Calculated properties

MnSbF2 (space group R-3m) by r2SCAN+U+rVV10 → interband ε2 (0.5 eV) 0.02, interband ε2 (0.75 eV) 0.01, interband ε2 (1 eV) 0.00, interband ε2 (1.25 eV) 0.00, interband ε2 (1.5 eV) 0.00, interband ε2 (2 eV) 4.1
antifluorite Be2C by r2SCAN → rms displacement along one axis at 298 K (Be) 0.066 Å, rms displacement along one axis at 298 K (C) 0.053 Å
NiMnSb2 (space group P-3m1) by r2SCAN → volume 19.3 Å³ per atom
SnSF2 (space group P4/nmm) by r2SCAN → density 3.79 g/cm³, energy above competing phases 60 meV/atom, cohesive energy 3.79 eV/atom
Ag2SrTe2 (space group P-3m1) by PBEsol → hole mass (harmonic mean over directions) 0.185 m_e
Au8Pd, thin film exposing the (110) face, about 12 Å thick ({100} on the underlying cubic axes) by SOGGA (remark: doubtful) → density of states within about 0.2 eV of the Fermi level 0.266 states/eV per atom
CoSmGe2 (space group Cmcm) by r2SCAN → density 8.06 g/cm³, energy above competing phases 34 meV/atom, states at Fermi level 0.42 per eV per atom
cubic gallium antimonide (110)/cubic yttrium dititanate (110) stack by r2SCAN+rVV10 with HSE06 band edges → valence offset (film less substrate) 3.99 eV, conduction offset (film less substrate) 0.101 eV
Mg3Ba2F10 (space group C2/m), aluminum substituting for magnesium, site 4i at 0.32 0 0.98, in the growth that favours it most by r2SCAN with HSE06 band edges → formation energy with Fermi level at valence band top (charge +1) -6.25 eV, formation energy with Fermi level at valence band top (charge -1) 10.68 eV
ZnAu3Sr6 (space group P21/m) by r2SCAN → states at the Fermi level per eV per atom of its element (Sr 4d) 0.69, states at the Fermi level per eV per atom of its element (Au 5d) 0.033, states at the Fermi level per eV per atom of its element (Zn 3d) 0.005
In5AgSr (space group P4/mmm) by r2SCAN → field gradient Vzz (Sr) 0.61 ×10²¹ V/m², field gradient's asymmetry (Sr) 0.00, quadrupole coupling size (Sr) 4.52 MHz, highest NQR line (Sr) 0.753 MHz
Cd3ZnSe2Te2 (space group Pmm2), neutral Cd-on-Zn antisite, 32-atom cell by HSE06 → calculated widest gap near the Fermi level 1.363 eV, calculated gap between filled and empty levels 1.363 eV
Pt3Cs2Se4 (space group Fmmm) by r2SCAN+rVV10 → elastic constant (C44) 13.0 GPa, elastic constant (C55) 3.8 GPa, elastic constant (C66) 13.0 GPa
LaGeI (space group P-3m1) by r2SCAN+rVV10 → interband ε2 (0.5 eV) 23, interband ε2 (0.75 eV) 27, interband ε2 (1 eV) 8.9, interband ε2 (1.25 eV) 7.9, interband ε2 (1.5 eV) 6.2, interband ε2 (2 eV) 7.6
MoCrSr4O8 (space group C2/m) by r2SCAN+U → net magnetic moment 0.00 μB per atom
Sn3ULi2Se6 (space group C2/m) by r2SCAN+rVV10 → mean electron effective mass 7.70 electron masses